DFT results

Within r2SCAN with HSE06 band edges, Tb vacancy in TbPO4 in I41/amd (remark: 4f levels left out) is found to have a transition level above valence band (-2/-3) of 2.57 eV and a transition level below conduction band (-2/-3) of 5.31 eV.
Ba on Hf's site next to W on Hf's site in monoclinic HfO2 in P21/c was studied in r²SCAN, where its transition level above valence band (+1/0) equals 0.43 eV, its transition level above valence band (0/-1) equals 2.79 eV and its transition level above valence band (-1/-2) equals 3.36 eV.
Within r2SCAN+rVV10 with HSE06 band edges, a Ti_Al center in trigonal DyAl3Cl12 in P3112, trigonal (site 6c at 0.03 0.44 0.27) (remark: 4f levels left out) is found to have a transition level above valence band (+1/0) of 2.51 eV and a transition level below conduction band (+1/0) of 3.19 eV.
Within r2SCAN with HSE06 band edges, Ti on Nb's site in MgNb2O6 in Pbcn is found to have a transition level above valence band (+3/+2) of 0.70 eV, a transition level below conduction band (+3/+2) of 4.50 eV, a transition level above valence band (+2/+1) of 0.79 eV and a transition level below conduction band (+2/+1) of 4.41 eV.
A nearest-neighbor La_Hf–Y_Hf pair in ordered Hf0.5Zr0.5O2 in Pc, monoclinic (an ordered alloy) was studied in PBE0 (remark: the host may rearrange around La_Hf–Y_Hf(+2); the host may rearrange around La_Hf–Y_Hf(+1)), where its transition level above valence band (+2/+1) equals 0.85 eV.
A Mg_Cu center in tetragonal MgCuAs in P4/nmm, tetragonal was studied in r2SCAN with HSE06 band edges (remark: further charges may be stable), where its transition level above valence band (+1/0) equals 0.22 eV and its transition level below conduction band (+1/0) equals 0.01 eV.
Within r2SCAN with HSE06 band edges, a V_O center in trigonal ordered Mg0.5Zn0.5O in P3m1, trigonal (site 1a at 0 0 0.61) (remark: further charges may be stable) is found to have a transition level above valence band (+2/0) of 1.94 eV and a transition level below conduction band (+2/0) of 1.60 eV.
Within DD-RSH-CAM, a H_i center in orthorhombic Ga5As3S3 in Pmm2, orthorhombic is found to have a transition level above valence band (+1/-1) of 1.83 eV and a transition level below conduction band (+1/-1) of 0.15 eV.